First-principles data

We ran MACE-MPA-0 (machine-learned potential) on Ca2SeO (P4/mmm) (remark: doubtful: the cell and its end members may not have kept one structure) and found that its alloy formation enthalpy from the Fm-3m parent compounds CaSe and CaO is 394.7 meV atom⁻¹.